Formula & Space group & Method & Remark & Result \\
\hline
TaRh & Pm-3m & DFT (PBEsol) & doubtful: the cell is unstable against strain in DFT & second-order elastic constant C11 135.7 GPa; second-order elastic constant C12 308.4 GPa; second-order elastic constant C44 54.12 GPa \\
In2GeO & R-3m, No. 166 & DFT (PBEsol) & - & second-order elastic constant C11 69.07 GPa; second-order elastic constant C12 90.35 GPa; second-order elastic constant C13 56.94 GPa; second-order elastic constant C33 91.06 GPa; second-order elastic constant C44 -2.88 GPa \\
antiferroelectric KCN & - & HSEsol & in the model cell's axes, which needn't be the real crystal's & second-order elastic constant C11 28.2 GPa; second-order elastic constant C12 4.2 GPa; second-order elastic constant C13 19.8 GPa; second-order elastic constant C33 40.5 GPa; second-order elastic constant C44 2.5 GPa; second-order elastic constant C66 4.7 GPa \\
Ag2RbPS4 & I-42m, No. 121 & PET-OMat-S (machine-learned potential) & - & second-order elastic constant C11 47.63 GPa; second-order elastic constant C12 55.33 GPa; second-order elastic constant C13 26.83 GPa; second-order elastic constant C33 33.35 GPa; second-order elastic constant C44 13.40 GPa \\
Re3B & Cmcm, No. 63 & r2SCAN+D3 & from a calculation that gave no moduli & second-order elastic constant C11 635 GPa; second-order elastic constant C12 285 GPa; second-order elastic constant C13 283 GPa; second-order elastic constant C33 613 GPa; second-order elastic constant C44 -16.4 GPa; second-order elastic constant C66 248 GPa \\
SiCl4 & I-43m, No. 217 & r2SCAN+D3(BJ) & - & second-order elastic constant C11 3.75 GPa; second-order elastic constant C12 4.95 GPa; second-order elastic constant C44 5.17 GPa \\
PbS & R3m, No. 160 & r2SCAN meta-GGA & doubtful: the cell is unstable against strain in DFT & second-order elastic constant C11 52.90 GPa; second-order elastic constant C12 56.90 GPa; second-order elastic constant C13 6.76 GPa; second-order elastic constant C33 48.76 GPa; second-order elastic constant C44 12.02 GPa \\
BaLaN & P4/nmm, No. 129 & SevenNet-l3i5 (machine-learned potential) & doubtful: it relaxed to a cell whose proportions differ from the given one's by over 8% & second-order elastic constant C11 55.23 GPa; second-order elastic constant C12 66.11 GPa; second-order elastic constant C13 4.33 GPa; second-order elastic constant C33 13.64 GPa; second-order elastic constant C44 7.78 GPa \\
SrAg2Te2 & P-3m1, No. 164 & optB88-vdW & doubtful: the cell is unstable against strain in DFT & second-order elastic constant C11 62.32 GPa; second-order elastic constant C12 41.35 GPa; second-order elastic constant C13 33.37 GPa; second-order elastic constant C33 65.79 GPa; second-order elastic constant C44 -8.53 GPa \\
W2RuAl & I4/mmm, No. 139 & DFT (PBEsol) & doubtful: the cell is unstable against strain in DFT & second-order elastic constant C11 228.2 GPa; second-order elastic constant C12 396.9 GPa; second-order elastic constant C13 178.7 GPa; second-order elastic constant C33 387.0 GPa; second-order elastic constant C44 116.3 GPa \\
Ti3PtAu2 & P4/mmm & MACE-MPA-0 (machine-learned potential) & - & second-order elastic constant C11 136.6 GPa; second-order elastic constant C12 160.6 GPa; second-order elastic constant C13 125.5 GPa; second-order elastic constant C33 115.0 GPa; second-order elastic constant C44 55.66 GPa \\
BaMoS4 & I4_1/a, No. 88 & PET-MAD-S 1.6 (machine-learned potential) & - & second-order elastic constant C11 47.56 GPa; second-order elastic constant C12 26.08 GPa; second-order elastic constant C13 23.81 GPa; second-order elastic constant C33 46.47 GPa; second-order elastic constant C44 11.14 GPa \\